rVV10 predicts that rock-salt TaC (Fm-3m, cubic) ((111) biaxial strain, ε = -2.4%) has a computed E_gap of 0.0 eV.

r²SCAN gives the Ba-Pt-Ga-Sn compound Ba2Pt6GaSn (C2/m, monoclinic) a lightness (L*) of 77, an a* of 2, a colour coordinate b* of -2 and a CIELAB chroma C* of 3.

r²SCAN predicts that Ca8P5Cl (I-4, tetragonal) (at T = 300 K) has a frequency ω at which the normalized cumulative κL of 100 nm grains reaches 50% of 71 cm-1 and a frequency ω at which the normalized cumulative κL of 100 nm grains reaches 90% of 228 cm-1.

r²SCAN+U shifted to the HSE06 gap gives Co3AsO8 (C2/m, monoclinic) a n (E ∥ c, λ = 589 nm) of 2.62, a refractive index at 589 nm normal to the bc plane of 2.74 and a b-axis refractive index at 589 nm of 2.84.

r²SCAN with HSE06 band edges gives the point defect Al_Ge in stannite Cu2ZnGeS4 (Δμ at the growth limit of lowest defect ΔHf) a defect formation energy at the valence band maximum (q = 0) of 0.95 eV and a defect formation energy at the valence band maximum (q = -1) of 1.04 eV.

HSE12s gives the point defect V_Au (q = 0) in Sr-Au compound Sr2Au (I4/mcm, tetragonal) (24-atom supercell) a mean density of states in a window of roughly ±0.4 eV centred on EF of 0.695 states/eV per atom.

r²SCAN+rVV10 predicts that amorphous As37S39Se24 (remark: a learned potential made the glass) has a density of 3.53 g cm⁻³.

r²SCAN predicts that glassy Fe0.41Zr0.19Co0.18P0.22 (remark: a learned potential made the glass) has a density of 7.011 g cm⁻³ and an energy of formation of -0.384 eV per atom.